DFT results

| Compound | Space group | Method | Isochoric specific heat at 298 K [J/(g K)] |
|---|---|---|---|
| Nd2Cu(SO4)2(TeO3)2 | P-1 | r2SCAN | 0.416 |
| K2CuF4 | Cmce | r2SCAN | 0.725 |
| AgScW2O8 | C2/c | r2SCAN | 0.347 |
| Bi2O3 (bismuth sesquioxide) | P-421c, tetragonal | r2SCAN | 0.228 |